We ran MACE-MPA-0 (machine-learned potential) on orthorhombic Cu$_4$Zr$_6$ScY (space group Pmm2, No. 25) and found that its energy relative to the I4mm order is -0.070 meV/atom.